Calculated properties

Q: What does DFT-r2SCAN give for CaHfRh [P4/nmm, no. 129]?
A: The Hf 5d orbital occupancy per atom is 3.0, the barycentre of the filled part of the Hf 5d band referenced to the Fermi energy is -2.40 eV, the Rh 4d orbital occupancy per atom is 8.5 and the barycentre of the filled part of the Rh 4d band referenced to the Fermi energy is -2.92 eV.

Task: estimate the DFT-r2SCAN result for Co$_4$Ga$_3$Ge [P4/mmm, no. 123].
Answer: Ge 4s orbital occupancy per atom 1.3, barycentre of the filled part of the Ge 4s band referenced to the Fermi energy -10.02 eV, Ge 4p orbital occupancy per atom 2.9 and barycentre of the filled part of the Ge 4p band referenced to the Fermi energy -5.19 eV

Q: What does r²SCAN+rVV10 give for C$_7$H$_{16}$F$_3$NO$_3$S [P-1, no. 2]?
A: The C 2p orbital occupancy per atom is 2.9, the centroid of the occupied C 2p PDOS (E$_{VBM}$ = 0) is -3.70 eV, the H 1s orbital occupancy per atom is 0.7, the centroid of the occupied H 1s PDOS (E$_{VBM}$ = 0) is -4.34 eV, the O 2p orbital occupancy per atom is 4.8 and the centroid of the occupied O 2p PDOS (E$_{VBM}$ = 0) is -2.37 eV.

Task: estimate the DFT-r2SCAN result for TlPd(SO$_4$)$_2$ [P-1, no. 2].
Answer: Tl 6s orbital occupancy per atom 2.0, centroid of the occupied Tl 6s PDOS (E$_{VBM}$ = 0) -2.36 eV, Tl 6p orbital occupancy per atom 0.4, centroid of the occupied Tl 6p PDOS (E$_{VBM}$ = 0) -4.04 eV, Pd 4d orbital occupancy per atom 8.1 and centroid of the occupied Pd 4d PDOS (E$_{VBM}$ = 0) -2.88 eV